Computed values

Task: estimate the PET-OMat, harmonic, on a structure that the potential relaxed and DFT didn't result for TaVH4 (#123) (element: H).
Answer: ω_upper/ω_lower of the lowest phonon gap (MLIP, 1 if none) 4.58, ZPE (MLIP) 165.7 meV per atom, harmonic lattice entropy at 298 K from ML force field phonons 72.0 J/(mol K), centroid of the H partial VDOS from a machine-learned force field (MLFF) 1256 cm⁻¹, average H force constant (MLIP) 94 N/m and 1D u_rms (H, 0 K, ML potential) 0.1179 Å